First-principles data

| Formula | Symmetry | System | Functional | Result |
|---|---|---|---|---|
| CaLaCoNbO6 | Pc | - | r²SCAN+U | rms atomic displacement of calcium per Cartesian direction at 0 K 0.050 angstrom; rms atomic displacement of lanthanum per Cartesian direction at 0 K 0.035 angstrom; rms atomic displacement of cobalt per Cartesian direction at 0 K 0.040 angstrom; rms atomic displacement of niobium per Cartesian direction at 0 K 0.032 angstrom; rms atomic displacement of oxygen per Cartesian direction at 0 K 0.058 angstrom |
| rhombohedral GaTi$_{6}$C | #148 | - | r²SCAN | N_3d(E$_{F}$) of Ti in states/(eV·Ti atom) 0.76; N_4s(E$_{F}$) of Ga in states/(eV·Ga atom) 0.005; N_4p(E$_{F}$) of Ga in states/(eV·Ga atom) 0.11; N_2p(E$_{F}$) of C in states/(eV·C atom) 0.11 |
| tetragonal PtRu | #123 | +1.8% shear strain between [100] and [001] | r²SCAN | lowest q = 0 optical phonon frequency ν$_{opt}$ (minus sign if imaginary) 154.4 cm^-1 |
| Ta4NbGe3 | I4/mcm | - | r²SCAN | N_5d(E$_{F}$) of Ta in states/(eV·Ta atom) 0.58; N_4d(E$_{F}$) of Nb in states/(eV·Nb atom) 0.50; N_4s(E$_{F}$) of Ge in states/(eV·Ge atom) 0.013; N_4p(E$_{F}$) of Ge in states/(eV·Ge atom) 0.090 |
| trigonal Sn$_{2}$Bi$_{2}$Te$_{5}$ | #164 | - | r²SCAN+rVV10 | stiffness matrix element C$_{11}$ 68.1 GPa; stiffness matrix element C$_{12}$ 21.6 GPa; stiffness matrix element C$_{13}$ 19.6 GPa; stiffness matrix element C$_{33}$ 32.9 GPa; stiffness matrix element C$_{44}$ 23.4 GPa; stiffness matrix element C$_{14}$ -12.4 GPa |
| triclinic Al$_{5}$MnEr$_{6}$O$_{18}$ | #2 | - | r²SCAN0 | theoretical density 8.19 g cm⁻³; signed distance to the hull of all other phases (positive above) 17 meV atom⁻¹ |
| AlSc$_{2}$N$_{3}$ | - | film, in (100) orientation,, about 11 Å thick ({211} on the underlying cubic axes), with Ga for the outermost Sc | PBEsol | mean nearest-neighbor separation 1.995 angstrom; thickness between the outermost atoms 9.180 angstrom; nearest-neighbour distance from a substitution site to the rest of the slab 1.914 angstrom |
| tetragonal Zn$_{9}$Au$_{2}$Ba | #141 | - | r²SCAN | N_5d(E$_{F}$) of Ba in states/(eV·Ba atom) 0.87; N_5d(E$_{F}$) of Au in states/(eV·Au atom) 0.062; N_3d(E$_{F}$) of Zn in states/(eV·Zn atom) 0.006 |